Computed values

| compound | symmetry | case | theory | remark | result | observed |
|---|---|---|---|---|---|---|
| Ga2AsSe | P4/mmm | - | r2SCAN meta-GGA | - | formation energy -0.3 eV per atom | - |
| Mg2HgS3 | Fdd2 | vacancy on the Hg sublattice, under the most favorable growth conditions for the defect | r2SCAN with HSE06 band edges | further charges may be stable | E_form at the VBM (q = -2) 5.10 eV | - |
| NaCd2AlO4 | I-42m | - | r2SCAN meta-GGA | - | atomic volume 14 A^3/atom | - |
| SrHfCuAs2 | I-4m2 | - | DFT (PBEsol) | - | K_0 65 GPa | - |
| IrPd2Pt6 | C2/m | - | r2SCAN meta-GGA | - | average Bader volume per Ir atom 15.2 Å^3; average Bader volume per Pd atom 13.8 Å^3; average Bader volume per Pt atom 15.5 Å^3 | - |
| Tl2MnI2Br4 | C2/m | - | HSE06 hybrid DFT | - | calculated E_g^dir 0.84 eV | - |
| C18H26N2O20Yb2 | P-1 | - | r2SCAN+rVV10 | - | modulus of rigidity (G) 8.3 GPa; modulus of elasticity 21.6 GPa; Poisson's ratio σ 0.30; volumetric mass density 2.39 g cm⁻³; B 12.1 GPa; A^U 6.6 | - |
| V2CAs2 | R-3m | under biaxial strain of +1.5% in the (0001) plane, other dimensions fixed | rev-vdW-DF2 | doubtful: the average over energy may be far from the value at the Fermi level itself, and can even change the other way | density of electronic states g(E) within roughly 0.2 eV on either side of the Fermi level 0.695 states/eV per atom | - |
| MnCo10B3 | Fm-3m | - | r2SCAN + spin-orbit coupling | - | m_L(Mn) with spins along the a direction 0.013 μ_B | - |
| Cu3TaS4 | Pmn2_1 | - | r2SCAN meta-GGA | - | V_zz(Ta) 1.85 ×10²¹ V/m²; η of the EFG at Ta 0.02; unsigned quadrupole coupling constant (QCC) of Ta 142 MHz; highest NQR transition frequency for Ta 30.4 MHz | - |
| Sc4CoSe | Pnma | - | r2SCAN meta-GGA | - | V_zz(Co) 4.64 ×10²¹ V/m²; η of the EFG at Co 0.31; unsigned quadrupole coupling constant (QCC) of Co 47.1 MHz; highest NQR transition frequency for Co 9.99 MHz; V_zz(Se) -5.52 ×10²¹ V/m²; η of the EFG at Se 0.62 | - |
| Na3ScF6 | P21/c | (001) surface, 16.2 Å film | r2SCAN+D3(BJ) | - | conduction band minimum below the vacuum level 0.6 eV | - |
| Ti2PdC | R-3m | - | r2SCAN meta-GGA | - | number of 3d electrons per titanium atom in filled states 2.8; Ti 3d-band center vs. E_F (occupied states) -2.55 eV; number of 4d electrons per palladium atom in filled states 9.3; Pd 4d-band center vs. E_F (occupied states) -3.43 eV; number of 2p electrons per carbon atom in filled states 3.3; C 2p-band center vs. E_F (occupied states) -3.63 eV | - |
| RbHSO4 | Pc | vacancy on the O sublattice, Wyckoff position 2a (0.5, 0.19, 0.08) | r2SCAN with HSE06 band edges | further charges may be stable | no. of unpaired electrons for defect charge +2 0.00; no. of unpaired electrons for defect charge +1 1; no. of unpaired electrons for defect charge 0 0.00 | - |
| Sr2IrO4 | P4/mmm | biaxial ε_∥ = -2%, (100) plane | HLE16 | - | magnetic moment 0.0 μ_B/atom | unstrained Sr2IrO4 (I41/acd): saturation moment per atom 0.02 μB (weak ferromagnetic moment from spin canting, approximate) |
| orthorhombic Bi4Ti3O12 | Aea2 | - | r2SCAN with independent particles and HSE06's gap, where absorption reaches 1 per μm | by direct transitions alone, 0.26 eV above the indirect gap | photon energy at α = 1 × 10⁴ cm⁻¹ 4.13 eV | - |